Calculated properties

γ-titanium aluminide (at 6 GPa) was studied in PBEsol, where its lowest optical phonon at the zone centre (negative if imaginary) equals 289.0 cm⁻¹, its resistivity from phonons at 300 K (in the basal plane) equals 15.12 μΩ cm, its resistivity from phonons at 300 K (along c) equals 28.00 μΩ cm, its electron-phonon coupling constant λ equals 0.430 and its electrons' mean free path at 300 K equals 5.454 nm. Experiment gives TiAl (phase not stated) at ambient pressure a resistivity of 48.5 μΩ cm (fused sample). B4 zinc oxide was studied in PBEsol, where its lowest optical phonon at the zone centre (negative if imaginary) equals 94.79 cm⁻¹, its mean lattice thermal conductivity at 300 K equals 46.47 W/(m K), its lattice thermal conductivity across the c axis at 300 K equals 44.13 W/(m K), its lattice thermal conductivity along the c axis at 300 K equals 51.15 W/(m K) and its mean lattice thermal conductivity at 300 K with a single isotope of each element equals 51.67 W/(m K). When it is measured, the thermal conductivity is 60 W/(m K) (ceramic, 298 K, 0.5% porosity), the thermal conductivity is 60 W/(m K) (wurtzite, in the basal plane) and the thermal conductivity is 54 W/(m K) (single crystal, along c, 300 K).